Calculated properties

According to DFT-r2SCAN, Ca2Ir2GaGe3 in Cm has a hull distance of 53 meV/atom, a cohesive energy of 4.75 eV/atom, a DOS at the Fermi level of 0.38 per eV per atom, a bare electronic specific heat coefficient γ of 7.12 mJ/(mol K²), a crystal density of 8.26 g/cm3 and a formation enthalpy with spin-orbit coupling of -0.634 eV/atom. At the DFT-r2SCAN level, Ta6MoMn5 in Cmmm shows a hull distance of 36 meV/atom, a cohesive energy of 5.90 eV/atom, a DOS at the Fermi level of 0.45 per eV per atom, a bare electronic specific heat coefficient γ of 12.8 mJ/(mol K²), a crystal density of 13.84 g/cm3 and a formation enthalpy with spin-orbit coupling of -0.115 eV/atom. At the r2SCAN+rVV10 level, Y2As in Pnma shows a hull distance of 83 meV/atom, a cohesive energy of 5.05 eV/atom, a DOS at the Fermi level of 0.56 per eV per atom, a bare electronic specific heat coefficient γ of 3.96 mJ/(mol K²) and a crystal density of 5.41 g/cm3. At the r2SCAN+rVV10 level, La3AlO in Pm-3m shows a hull distance of 0.0 meV/atom, a cohesive energy of 5.34 eV/atom, a DOS at the Fermi level of 0.48 per eV per atom, a bare electronic specific heat coefficient γ of 5.70 mJ/(mol K²) and a crystal density of 6.04 g/cm3.